Calculated properties

ScNb2O6 (P42/mnm), element: O by r2SCAN, with a core hole -> mean O 1s binding energy with a core hole 530.63 eV, range of the O 1s binding energies over the sites 0.00 eV